{"compound": "C5H9LiO2", "space_group": "P2_1/c", "method": "r2SCAN+rVV10", "area-normalized exfoliation energy [meV/Å²]": 9.9, "per-atom exfoliation energy [meV per atom]": 6, "ionisation energy I of the free-standing layer [eV]": 6.38, "electron affinity (EA) of a single layer [eV]": 0.66, "monolayer thickness t (top to bottom atomic plane) [Å]": 13.45}
{"compound": "Ba3S2", "space_group": "R-3m", "method": "r2SCAN+rVV10", "area-normalized exfoliation energy [meV/Å²]": 50.2, "per-atom exfoliation energy [meV per atom]": 174, "exfoliation energy relative to a lower-energy bulk stacking [meV/Å²]": 51.5, "density of states D(EF) of the free-standing layer [per eV per atom]": 0.62, "work function of the layer [eV]": 3.23}
{"compound": "CrSAt", "space_group": "Pmmn", "method": "r2SCAN+rVV10", "area-normalized exfoliation energy [meV/Å²]": 17.6, "per-atom exfoliation energy [meV per atom]": 52, "ionisation energy I of the free-standing layer [eV]": 5.35}
{"compound": "Ba2NiZn", "space_group": "R3m", "method": "r2SCAN+rVV10", "area-normalized exfoliation energy [meV/Å²]": 37.1, "per-atom exfoliation energy [meV per atom]": 153, "density of states D(EF) of the free-standing layer [per eV per atom]": 0.97, "work function of the layer [eV]": 2.74, "monolayer thickness t (top to bottom atomic plane) [Å]": 4.17}
{"compound": "lithium gold iodide (LiAuI4)", "space_group": "P2_1/c", "method": "r2SCAN+D4", "area-normalized exfoliation energy [meV/Å²]": 11.4}